Crystal	Space group	Method	Result
LaSeF	P$\bar{6}$m2	r2SCAN	averaged LO-phonon energy E$_{LO}$ 32 meV
La$_{3}$ZnO$_{6}$	Cmc2$_{1}$	r2SCAN	slope of ln(magnetic moment) vs. ln(volume) 0.14; bulk modulus of elasticity 109 GPa